{"formula": "monoclinic Cl₈Cs₂Hg₃", "sg": "C2/m", "xc": "r2SCAN+rVV10", "cesium 5p occupation number per atom": 6.0, "normalized first moment of the occupied Cs 5p projected density of states about the VBM [eV]": -6.06, "mercury 5d occupation number per atom": 9.9, "normalized first moment of the occupied Hg 5d projected density of states about the VBM [eV]": -5.06, "chlorine 3p occupation number per atom": 5.6, "normalized first moment of the occupied Cl 3p projected density of states about the VBM [eV]": -1.24}